Simulation summary

r2SCAN+rVV10 run on monolayer PtSe2 stacked on monolayer WTe2 finished: binding energy = 16.16 meV/Å², spacing = 3.661 Å, interface dipole = 0.188 eV
r2SCAN+rVV10 run on monolayer MoSTe stacked on monolayer ZrSe2 (remark: unreliable, as it has next to no gap) finished: binding energy = 16.51 meV/Å², spacing = 3.666 Å
r2SCAN+rVV10 run on SnO on PtSe2 finished: binding energy = 12.5 meV/Å², spacing = 3.71 Å, interface dipole = -0.231 eV
r2SCAN+rVV10 run on monolayer MoxW1−xTe2 (x = 0.5) stacked on monolayer MoSTe finished: binding energy = 17.48 meV/Å², spacing = 3.945 Å, interface dipole = 0.042 eV
r2SCAN+rVV10 run on monolayer phosphorene stacked on monolayer PtO2 finished: binding energy = 18.68 meV/Å², spacing = 2.998 Å
r2SCAN+rVV10 run on monolayer MoSe2 stacked on monolayer WSeTe finished: binding energy = 17.8 meV/Å², spacing = 3.73 Å, interface dipole = 0.124 eV
r2SCAN+rVV10 run on monolayer In2Se3-up stacked on monolayer BiTeI finished: binding energy = 11.08 meV/Å², spacing = 3.586 Å, interface dipole = 0.069 eV
r2SCAN+rVV10 run on monolayer In2Se3-tet stacked on monolayer WSe2 finished: binding energy = 14.55 meV/Å², spacing = 3.522 Å, interface dipole = 0.018 eV
r2SCAN+rVV10 run on monolayer PtSeS stacked on monolayer PbFI finished: binding energy = 11.83 meV/Å², spacing = 3.516 Å
r2SCAN+rVV10 run on monolayer GaSe stacked on monolayer MgAl2S4 finished: binding energy = 12.06 meV/Å², spacing = 3.617 Å, interface dipole = 0.047 eV
r2SCAN+rVV10 run on monolayer PtTeSe stacked on monolayer PtSeTe finished: binding energy = 15.3 meV/Å², spacing = 3.51 Å, interface dipole = 0.328 eV
r2SCAN+rVV10 run on monolayer PdS2 stacked on monolayer HfS2 finished: binding energy = 14.4 meV/Å², spacing = 3.24 Å, interface dipole = -0.0764 eV
r2SCAN+rVV10 run on monolayer MoxW1−xTe2 (x = 0.5) stacked on monolayer InSe finished: binding energy = 14.2 meV/Å², spacing = 3.66 Å, interface dipole = -0.0720 eV